r2SCAN meta-GGA gives Ta2NbO8 [P-1] a unit cell volume (Z = 2) of 292.4 Å³.
r2SCAN meta-GGA gives Si7 Sn1 [R3, #146] a unit cell volume (hexagonal axes) of 474.0 Å³, a number of formula units Z of 3 and a volume per atom of 19.75 Å³.
DFT-LDA gives ordered W0.75Mo0.25O3 [P4/mmm, #123] a unit cell volume of 217.0 Å³ and a number of atoms in the cell of 16.
HSE06 hybrid DFT predicts that SrLaAg2As2 [P-3m1] has a unit cell volume (6 atoms) of 147.1 Å³.
DFT (PBE) gives Co1 Ta4 [P2_13, #198] a unit cell volume (20 atoms) of 338.0 Å³.
DFT (PBEsol) predicts that Cd1 Co7 O8 [P3m1, #156] (remark: not the ground state) has a unit cell volume (16 atoms) of 182.8 Å³.
r2SCAN meta-GGA gives Bi4 Ca1 O9 [P2/c, #13] a unit cell volume (28 atoms) of 412.2 Å³.
B3LYP predicts that Al26 Ga1 P27 [F-43m, #216] has a unit cell volume of 4536 Å³, a number of formula units Z of 4 and a volume per atom of 21.00 Å³.
r2SCAN meta-GGA predicts that B20 AlPt [P2_13, #198] has a unit cell volume of 116.0 Å³ and a number of formula units Z of 4.
r2SCAN+U predicts that O4 V1 Zr1 [I4_1/a, #88] has a unit cell volume (Z = 4) of 256.1 Å³ and a volume per atom of 10.67 Å³.
r2SCAN meta-GGA gives RbAu2Zn3 [P6/mmm] a unit cell volume (Z = 1) of 127.9 Å³.
r2SCAN meta-GGA predicts that Si2 Ti3 [P4/mbm, #127] has a unit cell volume (Z = 2) of 151.4 Å³ and a volume per atom of 15.14 Å³.